Simulation summary

Within r²SCAN+rVV10, Y6BiSb2Te3 (C2/m) is found to have a states at the Fermi level of 0.39 per eV per atom.
full-Heusler Ni$_{2}$MnAl was studied in r2SCAN meta-GGA, where its states at the Fermi level equals 0.77 per eV per atom.
tungsten cobalt boride (W$_{2}$Co$_{21}$B$_{6}$) (Fm$\bar{3}$m) was studied in r2SCAN meta-GGA, where its states at the Fermi level equals 0.76 per eV per atom.
strontium iridium silicide (SrIrSi) (Cmce) was studied in r2SCAN meta-GGA, where its states at the Fermi level equals 0.28 per eV per atom.